Computed values

ordered GaSb$_{0.25}$As$_{0.75}$ (space group P-43m), antisite antimony on the gallium sublattice; r2SCAN+rVV10 with HSE06 band edges (remark: further charges may be stable); number of unpaired electrons (q = +2): 0.00; number of unpaired electrons (q = +1): 1; number of unpaired electrons (q = 0): 0.00
Pt$_2$ZrSe$_5$Te (space group Cm), atomically thin sheet, 3-layer-thick film; r2SCAN+D3(BJ); cleaving energy: 0.40 J/m²
Li$_4$Ba$_3$Bi$_4$ intermetallic (space group Immm); r2SCAN+rVV10; calculated band gap: 0.00 eV
ZrGeO4 (space group I41/a), Cl on O's site; HSE06; transition level ε(+1/-1) measured from the VBM: 4.92 eV; transition level ε(+1/-1) measured down from the CBM: 0.86 eV
calcium nickel cobalt oxide Ca$_2$NiCoO$_6$ (space group I4/m); r2SCAN+U; bandwidth of hyperbolic dispersion: 0.00 eV; mean imaginary dielectric constant ε₂ due to interband transitions at wavelengths of 800 to 2500 nm: 16
titanium tantalum nitride TiTa$_3$N$_4$ (space group Pm-3m); r2SCAN; C$_{abs}$/V of a small sphere in water (400–700 nm): 14 μm²/μm³; C$_{abs}$/V of a small sphere in water (700–1350 nm): 0.62 μm²/μm³
HgPu(SO4)2 (space group C2/m); HSE06; calculated band gap: 0.00 eV
GeBi$_2$Te$_4$ (space group R-3m), rhenium substituting for bismuth, on 1 of 8 sublattice sites; HISS; calculated maximum gap around the Fermi energy: 0.352 eV; calculated occupied-unoccupied gap: 0.352 eV; net spin magnetisation per cell: 2 μ_B; largest local magnetic moment (spin contribution): 1.581 μ_B [experiment: undoped GeBi2Te4 (R-3m): band gap = 0.23 eV]
potassium silver yttrium chloride K$_2$AgYCl$_6$ (space group P2$_1$/c); r2SCAN+rVV10; electric field gradient V$_{zz}$ at K: -0.70 ×10²¹ V/m²; K-site field-gradient asymmetry parameter: 0.25; modulus of the potassium nuclear quadrupole coupling e²Qq/h: 1.02 MHz; frequency of the uppermost K NQR line: 0.514 MHz; electric field gradient V$_{zz}$ at Ag: -1.77 ×10²¹ V/m²; Ag-site field-gradient asymmetry parameter: 0.89
LiTmSn intermetallic (space group P6$_3$mc); r2SCAN; imaginary part of the interband dielectric function at 0.5 eV: 16; imaginary part of the interband dielectric function at 0.75 eV: 8.6; imaginary part of the interband dielectric function at 1 eV: 14; imaginary part of the interband dielectric function at 1.25 eV: 14; imaginary part of the interband dielectric function at 1.5 eV: 18; imaginary part of the interband dielectric function at 2 eV: 26
VC$_7$S$_2$ (space group P3), double counting: fixed, bands: r2scan, kelvin: 600; r2SCAN+DMFT at 600 K with a fixed double counting; percentage of magnetic-ion-derived states at the poorer edge of the DMFT gap E$_g$, reported as 0 if E$_g$ is zero or set by a wide band: 0.00 %
TiIr2 (space group Pnma); r2SCAN; average volume per atom: 14.5 Å3/atom
C12H14Cl2 (space group P21/c); r2SCAN + SOC; spin splitting of the valence band: 0.00 meV; k-linear spin-splitting coefficient of the valence band: 0.00 eV Å; magnitude of the conduction-band spin splitting: 0.00 meV; spin-splitting coefficient α for conduction electrons: 0.00 eV Å
Ru$_3$Hf$_3$GeAs$_2$ (space group P-62m); r2SCAN; average volume per atom: 16.1 Å3/atom
Bi$_2$PbTe$_2$Se$_2$ (space group P2/m), +3% [100] uniaxial strain; GFN1-xTB (tight binding); energy difference ΔE with respect to the unstrained lattice: 2.659 meV per atom; uniaxial stress σ (positive in tension): 1.032 GPa
thallium strontium uranium bromide TlSrUBr$_6$ (space group P-31c); r2SCAN+U; m$_e$* in the ab plane: 2.4 m0; m$_e$* along c: 3.3 m0
amorphous (TiO$_2$)$_{0.83}$(Al$_2$O$_3$)$_{0.117}$(Nb$_2$O$_5$)$_{0.053}$; r2SCAN+rVV10 (remark: a learned potential made the glass; this method failed its lab check; its conductivities tend to be low); Allen–Feldman thermal conductivity κ$_{AF}$ at 300 K: 1.22 W/(m K); thermal diffusivity (300 K): 0.468 mm²/s
ordered CuGa$_{0.5}$Al$_{0.5}$Se$_2$ (space group I-42m), at T = 600 K; r2SCAN; force from third-order IFCs as % of that from second-order IFCs at classical thermal displacements: 29; percentage of the inverse lifetime of heat-carrying phonons due to four-phonon collisions: 25; tunnelling contribution as a percentage of thermal conductivity: 5
calcium indium arsenide CaIn$_2$As$_2$ (space group R-3m), n-type conduction; HSE06 + SOC; S at carrier concentration 1e+18 cm⁻³ and T = 300 K: -159 μV K⁻¹; S at carrier concentration 1e+19 cm⁻³ and T = 300 K: -97 μV K⁻¹; S at carrier concentration 1e+20 cm⁻³ and T = 300 K: -60 μV K⁻¹
TeO$_2$ (tellurium(IV) oxide) (space group C2); r2SCAN; elastic constant C$_{46}$: 3.5 GPa
protactinium neptunium sulfide Pa$_2$Np$_2$S$_7$ (space group Cm); r2SCAN; E$_{form}$: -2.03 eV atom⁻¹
Hg$_3$GeS$_2$F$_6$ (space group P-3m1); r2SCAN+rVV10; occupation n_3p per S atom: 4.6; band center ε_3p − E$_{VBM}$ of occupied S states: -1.64 eV; occupation n_2p per F atom: 5.7; band center ε_2p − E$_{VBM}$ of occupied F states: -1.83 eV
SrPtGe3 (space group I4mm); PBEsol + SOC; unscreened plasma energy ħω_pl: 4.5 eV; rms Fermi velocity √⟨v_F²⟩: 0.74 ×10⁶ m/s; D(E$_F$) including both spins: 0.28 per eV per atom; dimensionless electron–phonon coupling (EPC) strength λ: 0.39; electron-phonon coupling parameter for transport: 0.38; phonon energy at which the cumulative transport electron-phonon coupling reaches half its total: 14 meV
lanthanum palladium platinum silicide LaPd$_2$PtSi (space group I4mm); r2SCAN; unscreened free-electron (Drude) plasma energy: 3.94 eV; minimum unscreened ħω_p over polarizations: 3.53 eV; solar absorptivity of the opaque material: 42 %; light transmittance τ$_v$ of a 10 nm layer: 27 %; mean imaginary dielectric constant ε₂ due to interband transitions at wavelengths of 800 to 2500 nm: 36